Calculated properties

- CaPd2GeSi (space group P4/nmm): DFT (r2SCAN) energy above hull 35 meV/atom, cohesive energy 4.50 eV/atom, states at Fermi level 0.45 per eV per atom, unenhanced Sommerfeld coefficient 5.25 mJ/(mol K²), density 6.49 g/cm³
- amorphous Si-Al-O-N (cation ratio Si:Al = 78:22, N/(N+O) = 0.6): r²SCAN+rVV10 (remark: a learned potential made the glass) vibrational entropy at 300 K 1.37 k_B per atom, zero-point energy 106 meV/atom